Q: What does DFT (r2SCAN) give for VPd$_5$Au$_2$ [I4/mmm]?
A: The density of states at the Fermi level is 0.54 per eV per atom.

Task: estimate the r2SCAN+rVV10 result for Y$_4$RhTe$_3$ [P2/c].
Answer: density of states at the Fermi level 0.56 per eV per atom

Task: estimate the DFT (r2SCAN) result for Y$_3$ScIn [Cmcm].
Answer: density of states at the Fermi level 0.78 per eV per atom

Task: estimate the DFT (r2SCAN) result for La$_2$MnAu$_3$Ge$_4$ [P$\bar{4}$m2].
Answer: density of states at the Fermi level 0.26 per eV per atom